Computed values

r²SCAN with HSE06 band edges predicts that a F_O center in cubic Ba₂MgMoO₆ [Fm-3m] (at the chemical potential limit most favorable to the defect) (remark: further charges may be stable) has a charge-state +1 formation energy (E_F at the VB maximum) of -2.68 eV.

r²SCAN with HSE06 band edges gives a Fᵢ center in hexagonal F₆Rb₂Th [P-62m] (at the chemical potential limit most favorable to the defect) a charge-state 0 formation energy (E_F at the VB maximum) of 1.69 eV and a charge-state -1 formation energy (E_F at the VB maximum) of 3.87 eV.

r²SCAN with HSE06 band edges gives Ba vacancy in Ba2Cu2Cd2S5 [C2/m] (in the growth that favours it most) (remark: further charges may be stable) a charge-state +2 formation energy (E_F at the VB maximum) of 2.52 eV, a charge-state -1 formation energy (E_F at the VB maximum) of 2.16 eV and a charge-state -2 formation energy (E_F at the VB maximum) of 2.83 eV.

r²SCAN with HSE06 band edges predicts that a K_Ba center in orthorhombic perovskite BaO₃Ti (at the chemical potential limit most favorable to the defect) (remark: further charges may be stable; By its imaginary polar vibration the perfect crystal would distort at 0 K, and these numbers are for the undistorted form) has a charge-state -1 formation energy (E_F at the VB maximum) of 1.91 eV.